Simulation summary

CdTi2Cl6 in C2 | r²SCAN+U+rVV10 | density 3.26 g/cm³ | energy above competing phases 58 meV/atom